formula; symmetry; system; functional; remark; result
Tb₃Si₂S₈I; C2/c, no. 15; -; r2SCAN meta-GGA; -; "hole mass (normal to the bc plane) 0.96 m_e; hole mass (along b) 3.1 m_e; hole mass (along c) 4.6 m_e"
Y₂S₂Se; Immm, no. 71; -; DFT (PBEsol); -; "lowest optical phonon at the zone centre (negative if imaginary) 57.36 cm⁻¹; mean electronic relative permittivity 6.593; long-wavelength refractive index (mean over directions) 2.568"
LiHg₂CdF₈; P1̄, no. 2; -; HSE06 hybrid DFT; -; calculated gap of one spin 4.24 eV
SnTe₂; I4/mcm, no. 140; using the PbTe₂ cell parameters; DFT (PBEsol); -; "mean distance to the nearest neighbour 2.996 Å; mean distance from the Sn site to its 8 nearest neighbours 3.331 Å"
SrAu₃Ge(100) surface; P4/nmm, no. 129; outermost layer SrAuGe, subsurface 2 Au and, on the other side, outermost layer 2 Au, subsurface SrAuGe; r2SCAN meta-GGA; -; "mean surface energy 0.72 J/m²; mean tensile surface stress averaged over directions 0.9 N/m"
SnAt₂; -; two-dimensional crystal; sX-LDA; -; electron affinity 4.12 eV
InTe; R3m; -; r2SCAN+rVV10 and r2SCAN; -; "strongest Raman line 91 cm-1; strongest Raman line percent of area 94; strongest Raman line efficiency 22000 ×10⁻⁹ per cm per sr; total Raman efficiency 24000 ×10⁻⁹ per cm per sr; mean electronic permittivity 8.56"
F-43m AlAs(110) on F-43m CdTe(110); -; -; r2SCAN+rVV10 with HSE06 band edges; -; "valence offset (film less substrate) -0.148 eV; conduction offset (film less substrate) 0.541 eV"
LaZr₃N₄; P6₃/mmc, no. 194; -; r2SCAN meta-GGA; -; volume 13.3 Å³ per atom
Y4Ge3; I-43d; (100) surface, ending in half a plane of Ge over 2 Y; r2SCAN meta-GGA; -; surface energy 1.38 J/m²
AgCuGeSe₃; Cc, no. 9; Ag vacancy; HSE06 hybrid DFT; -; "transition level above valence band (0/-1) 0.16 eV; transition level below conduction band (0/-1) 0.29 eV"
NaFe₂Sb₂; I4/mmm, no. 139; -; PET-OMat-S (machine-learned potential); -; volume 21.2 Å³ per atom
SrBi2O6; P-31m; on the r2SCAN structure; LC-ωPBE; -; calculated least direct gap 8.08 eV
La₂Al₃Sn; Pmm2, no. 25; -; r2SCAN meta-GGA; -; "colour CIELAB (L*) 73; colour CIELAB (a*) 3; colour CIELAB (b*) -1; colour CIELAB (C*) 3"
Ag₂HfS₃; Cmce, no. 64; -; r2SCAN meta-GGA; -; "field gradient Vzz (Hf) -3.36 ×10²¹ V/m²; field gradient's asymmetry (Hf) 0.94; quadrupole coupling size (Hf) 273 MHz; highest NQR line (Hf) 53.0 MHz"
beta-CsPbBr₃; -; -3% [001] uniaxial strain, lateral dimensions fixed; B3LYP; -; calculated band gap 3.14 eV
Mg₂Sc₂Pt₃; R3̄m, no. 166; -; DFT (PBEsol); -; phonon-limited resistivity at 300 K 15.1 μΩ cm
BaPd₄Ge₄; I4/m, no. 87; -; r2SCAN meta-GGA; -; "states at the Fermi level per eV per atom of its element (Ba 5d) 0.42; states at the Fermi level per eV per atom of its element (Pd 4d) 0.15; states at the Fermi level per eV per atom of its element (Ge 4s) 0.026; states at the Fermi level per eV per atom of its element (Ge 4p) 0.37"
NaPr₂IrO₆(001) surface; P2₁/c, no. 14; outermost layer 0.5 O (out of 2 O), subsurface PrO, PrO, 2 O, NaIr, 2 O, PrO, PrO, 2 O and NaIr, from the bulk band edges; r2SCAN meta-GGA; 4f levels left out; surface ionization energy 4.68 eV
C4H6NiS6; P21/c; -; r2SCAN+rVV10; -; "electrons per atom (filled shells, Ni 3d) 8.7; band centre from the valence band top (filled shells, Ni 3d) -2.07 eV; electrons per atom (filled shells, C 2p) 3.2; electrons per atom (filled shells, H 1s) 0.6; band centre from the valence band top (filled shells, H 1s) -6.23 eV; electrons per atom (filled shells, S 3p) 4.1"
In2SbP; I-42d; -; r2SCAN+rVV10; -; "gap slope with pressure 106 meV/GPa; calculated gap slope with log volume -6.03 eV; calculated least direct gap slope with log volume -6.03 eV; hydrostatic bulk modulus 57.0 GPa"
HfAlC₂; P4/mmm, no. 123; -2.4% uniaxial deformation along [001]; DFT (PBEsol); -; volume 11.1 Å³ per atom
Mg3La3Au2In; P-62m; (10-10) surface, 6.5 Å film; DFT (PBEsol); -; surface energy 1.08 J/m²
SrAuSbTe₃; P2₁/m, no. 11; -; r2SCAN+rVV10; -; elastic constant (C46) 0.1 GPa